DFT results

formula, symmetry, method, remark, result
CoWP2, P63/mmc, DFT (PBEsol), -, unit-cell volume (8 atoms) 102.9 Å³
La2YBiSb, Pmc2_1, DFT (PBEsol), -, cell volume V 310.9 Å³; number of atoms in the cell 10
RbAu4HgP2, I4/mmm, DFT (r2SCAN), -, cell volume V (Z = 2) 500.8 Å³
Ba2EuCaMg2, I4/mmm, MACE-MPA-0 (machine-learned potential), not the ground state, unit cell volume 1003 Å³; number of formula units Z 4